DFT results

Task: estimate the r2SCAN meta-GGA result for Mg4Ag15Al (P4/mmm).
Answer: L* (CIELAB colour) 91, a* value 8, b* 20 and C* (CIELAB color) 21

Q: What does r2SCAN meta-GGA give for Ag4SbS5 (I4/m)?
A: The L* (CIELAB colour) is 58, the a* value is 7, the b* is -5 and the C* (CIELAB color) is 9.